DFT results

Compound  Symmetry  Case  expt.  Functional  Remark  Result
Sm3SbO3  C2/m  absolute temperature 600 K  -  r²SCAN  -  κ_lat 1.4 W/m-K; lattice contribution to thermal conductivity in the isotopically pure limit 1.4 W/m-K; lattice thermal conductivity at a grain size of 100 nm 1.2 W/m-K; phononic thermal diffusivity 0.72 mm²/s; volumetric heat capacity at constant volume 2.00 MJ/(m³ K); anharmonic linewidth/frequency (heat-capacity-weighted, %) 6.7
Bi2PdO4  P4/ncc  absolute temperature 300 K  -  r²SCAN  -  κ_L,a 4.9 W/m-K; lattice contribution to the b-axis thermal conductivity 4.9 W/m-K; c-axis phonon thermal conductivity k_ph 5.7 W/m-K
K4Y3SbSe8  R-3m  absolute temperature 300 K  -  r2SCAN+rVV10  -  κ_lat 2.6 W/m-K; lattice contribution to thermal conductivity in the isotopically pure limit 2.6 W/m-K; lattice thermal conductivity at a grain size of 100 nm 2.1 W/m-K; phononic thermal diffusivity 1.9 mm²/s; volumetric heat capacity at constant volume 1.40 MJ/(m³ K); anharmonic linewidth/frequency (heat-capacity-weighted, %) 1.6
AgPd2S3  P-3m1  at 600 K  -  r²SCAN  -  κ_lat 0.90 W/m-K; lattice contribution to thermal conductivity in the isotopically pure limit 0.91 W/m-K; lattice thermal conductivity at a grain size of 100 nm 0.82 W/m-K; phononic thermal diffusivity 0.41 mm²/s; volumetric heat capacity at constant volume 2.20 MJ/(m³ K); anharmonic linewidth/frequency (heat-capacity-weighted, %) 5.3
La2NiSnO6  P21/c  at 300 K  -  r2SCAN+U  -  κ_lat 4.5 W/m-K; lattice contribution to thermal conductivity in the isotopically pure limit 4.5 W/m-K; lattice thermal conductivity at a grain size of 100 nm 2.9 W/m-K; phononic thermal diffusivity 1.7 mm²/s; volumetric heat capacity at constant volume 2.62 MJ/(m³ K); anharmonic linewidth/frequency (heat-capacity-weighted, %) 2.6
Sr2GaTaO6  C2/m  at 600 K  -  r²SCAN  -  κ_L,a 2.5 W/m-K; lattice contribution to the b-axis thermal conductivity 2.6 W/m-K; c-axis phonon thermal conductivity k_ph 2.8 W/m-K
PtSnSe  Pca21  absolute temperature 600 K  -  r²SCAN  -  κ_lat 4.7 W/m-K; lattice contribution to thermal conductivity in the isotopically pure limit 4.8 W/m-K; lattice thermal conductivity at a grain size of 100 nm 3.0 W/m-K; phononic thermal diffusivity 2.4 mm²/s; volumetric heat capacity at constant volume 1.95 MJ/(m³ K); anharmonic linewidth/frequency (heat-capacity-weighted, %) 1.0
LaMg2NbN4  Pmn21  absolute temperature 600 K  -  r²SCAN  -  κ_L,a 5.7 W/m-K; lattice contribution to the b-axis thermal conductivity 2.7 W/m-K; c-axis phonon thermal conductivity k_ph 4.1 W/m-K
stibivanite-2M (VSb2O5)  -  absolute temperature 600 K  -  r2SCAN+U  -  κ_lat 1.5 W/m-K; lattice contribution to thermal conductivity in the isotopically pure limit 1.5 W/m-K; lattice thermal conductivity at a grain size of 100 nm 1.4 W/m-K; phononic thermal diffusivity 0.60 mm²/s; volumetric heat capacity at constant volume 2.52 MJ/(m³ K); anharmonic linewidth/frequency (heat-capacity-weighted, %) 5.8
Fe2SeS  P4mm  at 300 K  -  r2SCAN+rVV10  -  κ_lat 6.5 W/m-K; lattice contribution to thermal conductivity in the isotopically pure limit 6.5 W/m-K; lattice thermal conductivity at a grain size of 100 nm 4.2 W/m-K; phononic thermal diffusivity 3.3 mm²/s; volumetric heat capacity at constant volume 1.93 MJ/(m³ K); anharmonic linewidth/frequency (heat-capacity-weighted, %) 1.4
EuCrTeO6  P-31c  absolute temperature 300 K  -  r²SCAN  -  κ_lat 8.6 W/m-K; lattice contribution to thermal conductivity in the isotopically pure limit 8.7 W/m-K; lattice thermal conductivity at a grain size of 100 nm 5.9 W/m-K; phononic thermal diffusivity 3.6 mm²/s; volumetric heat capacity at constant volume 2.42 MJ/(m³ K); anharmonic linewidth/frequency (heat-capacity-weighted, %) 0.98
VO  Pmmn  absolute temperature 600 K  -  r2SCAN+U  -  κ_L,a 31 W/m-K; lattice contribution to the b-axis thermal conductivity 25 W/m-K; c-axis phonon thermal conductivity k_ph 23 W/m-K
ScAlO3  R-3  absolute temperature 600 K  -  r²SCAN  -  κ_lat 7.4 W/m-K; lattice contribution to thermal conductivity in the isotopically pure limit 7.4 W/m-K; lattice thermal conductivity at a grain size of 100 nm 5.8 W/m-K; phononic thermal diffusivity 2.0 mm²/s; volumetric heat capacity at constant volume 3.75 MJ/(m³ K); anharmonic linewidth/frequency (heat-capacity-weighted, %) 3.1
CsFe2S3  Cmcm  absolute temperature 300 K  -  r2SCAN+rVV10  -  κ_L,a 1.0 W/m-K; lattice contribution to the b-axis thermal conductivity 0.72 W/m-K; c-axis phonon thermal conductivity k_ph 4.8 W/m-K
MnGe2Te4  R-3m  absolute temperature 300 K  -  r2SCAN+rVV10  metallic, and in good metals electrons carry most of the heat; the lattice part leaves out scattering by electrons, so may be too high  κ_L,a 4.4 W/m-K; lattice contribution to the b-axis thermal conductivity 4.4 W/m-K; c-axis phonon thermal conductivity k_ph 0.62 W/m-K
Ho(TeO3)Cl  Pnma  absolute temperature 300 K  -  r²SCAN  -  κ_L,a 0.90 W/m-K; lattice contribution to the b-axis thermal conductivity 2.8 W/m-K; c-axis phonon thermal conductivity k_ph 1.7 W/m-K
ordered SrSe0.25S0.75  P4/mmm  absolute temperature 600 K  -  r2SCAN+rVV10  -  κ_L,a 4.6 W/m-K; lattice contribution to the b-axis thermal conductivity 4.6 W/m-K; c-axis phonon thermal conductivity k_ph 3.4 W/m-K
Sr9Ni7O21  R-3c  absolute temperature 300 K  -  r2SCAN+U  -  κ_lat 1.5 W/m-K; lattice contribution to thermal conductivity in the isotopically pure limit 1.5 W/m-K; lattice thermal conductivity at a grain size of 100 nm 1.3 W/m-K; phononic thermal diffusivity 0.57 mm²/s; volumetric heat capacity at constant volume 2.62 MJ/(m³ K); anharmonic linewidth/frequency (heat-capacity-weighted, %) 7.7
ScInO3  R-3  absolute temperature 600 K  -  r²SCAN  -  κ_lat 5.4 W/m-K; lattice contribution to thermal conductivity in the isotopically pure limit 5.4 W/m-K; lattice thermal conductivity at a grain size of 100 nm 3.7 W/m-K; phononic thermal diffusivity 1.7 mm²/s; volumetric heat capacity at constant volume 3.17 MJ/(m³ K); anharmonic linewidth/frequency (heat-capacity-weighted, %) 3.9
Ho2SiO4S  Pbcm  absolute temperature 300 K  -  r²SCAN  -  κ_L,a 2.9 W/m-K; lattice contribution to the b-axis thermal conductivity 5.0 W/m-K; c-axis phonon thermal conductivity k_ph 2.6 W/m-K
Na2CaVO(PO4)2  Pnma  at 300 K  -  r2SCAN+U  -  κ_L,a 2.3 W/m-K; lattice contribution to the b-axis thermal conductivity 2.9 W/m-K; c-axis phonon thermal conductivity k_ph 2.1 W/m-K
langasite-type Ba3Ga3TaSi2O14  -  absolute temperature 300 K  -  r²SCAN  -  κ_lat 2.9 W/m-K; lattice contribution to thermal conductivity in the isotopically pure limit 2.9 W/m-K; lattice thermal conductivity at a grain size of 100 nm 2.0 W/m-K; phononic thermal diffusivity 1.4 mm²/s; volumetric heat capacity at constant volume 2.14 MJ/(m³ K); anharmonic linewidth/frequency (heat-capacity-weighted, %) 2.4
tolovkite (IrSbS)  -  absolute temperature 300 K  -  r²SCAN  -  κ_lat 23 W/m-K; lattice contribution to thermal conductivity in the isotopically pure limit 23 W/m-K; lattice thermal conductivity at a grain size of 100 nm 9.2 W/m-K; phononic thermal diffusivity 11 mm²/s; volumetric heat capacity at constant volume 2.01 MJ/(m³ K); anharmonic linewidth/frequency (heat-capacity-weighted, %) 0.24
3R-WS2  R3m  absolute temperature 300 K  WS2 (P63/mmc): thermal conductivity = 53 W/(m K) (bilayer)  r2SCAN+rVV10  -  κ_lat 130 W/m-K; lattice contribution to thermal conductivity in the isotopically pure limit 180 W/m-K; lattice thermal conductivity at a grain size of 100 nm 31 W/m-K; phononic thermal diffusivity 68 mm²/s; volumetric heat capacity at constant volume 1.93 MJ/(m³ K); anharmonic linewidth/frequency (heat-capacity-weighted, %) 0.14
Er3BeCrS7  P63  absolute temperature 600 K  -  r²SCAN  -  κ_L,a 0.73 W/m-K; lattice contribution to the b-axis thermal conductivity 0.73 W/m-K; c-axis phonon thermal conductivity k_ph 1.5 W/m-K
Na2BaAl4Si4O16  Iba2  at 300 K  -  r²SCAN  -  κ_lat 2.7 W/m-K; lattice contribution to thermal conductivity in the isotopically pure limit 2.7 W/m-K; lattice thermal conductivity at a grain size of 100 nm 2.3 W/m-K; phononic thermal diffusivity 1.3 mm²/s; volumetric heat capacity at constant volume 2.06 MJ/(m³ K); anharmonic linewidth/frequency (heat-capacity-weighted, %) 2.1
Bi6TeO12  R-3  at 300 K  -  r2SCAN+rVV10  -  κ_L,a 1.9 W/m-K; lattice contribution to the b-axis thermal conductivity 1.9 W/m-K; c-axis phonon thermal conductivity k_ph 3.4 W/m-K
ZrSnSeS3  Pmn21  absolute temperature 300 K  -  r2SCAN+rVV10  -  κ_lat 2.9 W/m-K; lattice contribution to thermal conductivity in the isotopically pure limit 2.9 W/m-K; lattice thermal conductivity at a grain size of 100 nm 2.0 W/m-K; phononic thermal diffusivity 1.8 mm²/s; volumetric heat capacity at constant volume 1.59 MJ/(m³ K); anharmonic linewidth/frequency (heat-capacity-weighted, %) 5.7
MnCrO4  Cmcm  absolute temperature 600 K  -  r2SCAN+U  -  κ_lat 3.2 W/m-K; lattice contribution to thermal conductivity in the isotopically pure limit 3.2 W/m-K; lattice thermal conductivity at a grain size of 100 nm 2.7 W/m-K; phononic thermal diffusivity 1.1 mm²/s; volumetric heat capacity at constant volume 2.97 MJ/(m³ K); anharmonic linewidth/frequency (heat-capacity-weighted, %) 4.6
K3OI  Pm-3m  absolute temperature 300 K  -  r2SCAN+rVV10  -  κ_lat 0.97 W/m-K; lattice contribution to thermal conductivity in the isotopically pure limit 0.97 W/m-K; lattice thermal conductivity at a grain size of 100 nm 0.87 W/m-K; phononic thermal diffusivity 0.71 mm²/s; volumetric heat capacity at constant volume 1.37 MJ/(m³ K); anharmonic linewidth/frequency (heat-capacity-weighted, %) 5.2
MnIn2SnO6  R3  absolute temperature 600 K  -  r2SCAN+U  -  κ_L,a 4.6 W/m-K; lattice contribution to the b-axis thermal conductivity 4.6 W/m-K; c-axis phonon thermal conductivity k_ph 4.5 W/m-K
Na5GdMo4O16  I41/a  absolute temperature 300 K  -  r²SCAN  -  κ_lat 1.4 W/m-K; lattice contribution to thermal conductivity in the isotopically pure limit 1.4 W/m-K; lattice thermal conductivity at a grain size of 100 nm 1.2 W/m-K; phononic thermal diffusivity 0.61 mm²/s; volumetric heat capacity at constant volume 2.24 MJ/(m³ K); anharmonic linewidth/frequency (heat-capacity-weighted, %) 4.1